DFT results

W2Al [P-3m1]
functional: EAM (force field)
cell volume: 51.17 Å³
number of formula units Z: 1
volume per atom: 17.06 Å³

CoNi2Fe2 [I4/mmm]
functional: MACE-MPA-0 (machine-learned potential)
unit cell volume (10 atoms): 115.3 Å³

YSbSe4 [P21/m]
functional: r²SCAN+rVV10
unit cell volume: 314.5 Å³
number of formula units Z: 2

Ba2As3P3 [Cm]
functional: B3PW91
cell volume: 427.6 Å³
number of formula units Z: 2

Hf3TiIr6 [Amm2]
functional: SG4
cell volume: 322.9 Å³
number of formula units Z: 2

Cd2Zn3S5 [I-4m2]
functional: r²SCAN
cell volume: 434.9 Å³
number of formula units Z: 2

Zr2Se [Cmcm]
functional: GGA-PBEsol
cell volume V (Z = 4): 253.7 Å³
volume per atom: 21.14 Å³

LuAg7O12 [Im-3]
functional: SevenNet-l3i5 (machine-learned potential)
unit-cell volume: 501.0 Å³
number of atoms in the cell: 40

Hf2TiVO8 [C222]
functional: LDA
unit cell volume (Z = 2): 290.5 Å³

Sn2TeSeO10 [C2]
functional: HSE
volume of the unit cell (Z = 2): 427.6 Å³

MgPd2Al2 [P4/mbm]
functional: r²SCAN
cell volume: 157.2 Å³
number of atoms in the cell: 10

Ti2MnFe [P4/mmm]
functional: GGA-PBEsol
volume of the unit cell: 50.29 Å³
number of atoms in the cell: 4

Mg2Zn2S3Se [P3m1]
functional: PET-OMAD-S (machine-learned potential)
cell volume V: 173.3 Å³
number of formula units Z: 1
volume per atom: 21.66 Å³

NiAgTe [P4/nmm]
functional: r²SCAN+rVV10
volume of the conventional unit cell (Z = 2): 109.8 Å³

Fr3YF6 [I4/m]
functional: PET-MAD-S 1.6+D3(BJ) (machine-learned potential)
unit cell volume (20 atoms): 507.4 Å³

Ca2TeO [P4/mmm]
functional: r²SCAN
unit cell volume (4 atoms): 99.09 Å³

ordered Mg0.5Cd0.5Se [P3m1]
functional: SevenNet-l3i5 (machine-learned potential)
cell volume (12 atoms): 342.1 Å³

SrZrN2 [R-3m]
functional: MACE-MPA-0 (machine-learned potential)
cell volume V (hexagonal axes): 176.5 Å³
number of atoms in the cell: 12
volume per atom: 14.71 Å³

SbAlPAs [R3m]
functional: LDA
cell volume (hexagonal axes): 310.5 Å³
number of atoms in the cell: 12

SnSi3 [P3]
functional: PET-OMAD-S (machine-learned potential)
unit-cell volume: 277.1 Å³
number of formula units Z: 3

Si3B4O12 [R3]
functional: GGA-PBE
unit cell volume (hexagonal axes): 1551 Å³
number of formula units Z: 3
volume per atom: 27.21 Å³

alpha-quartz GeO2 [P3221]
functional: rigid-ion Morse (force field)
volume of the conventional unit cell (9 atoms): 149.6 Å³

K2NiSi2O6 [Fdd2]
functional: PBE+U
unit cell volume (88 atoms): 1338 Å³
volume per atom: 15.21 Å³

LiC2O2 [C2/m]
functional: GGA-PBEsol
unit cell volume: 220.9 Å³
number of atoms in the cell: 20
volume per atom: 11.04 Å³